Task: estimate the DFT-r2SCAN result for La2Pt4AlSi3 (P-4m2).
Answer: density of states at the Fermi level with spin-orbit coupling 0.49 per eV per atom and cohesive energy with SOC 5.78 eV atom⁻¹

Q: What does DFT-r2SCAN give for CuAu3Zn4 (R-3m)?
A: The density of states at the Fermi level with spin-orbit coupling is 0.24 per eV per atom.

Q: What does r2SCAN+rVV10 give for La2GeTe (Pmmn)?
A: The density of states at the Fermi level with spin-orbit coupling is 0.09 per eV per atom.

Q: What does r2SCAN+rVV10 give for GaBi (P4/nmm)?
A: The density of states at the Fermi level with spin-orbit coupling is 0.45 per eV per atom.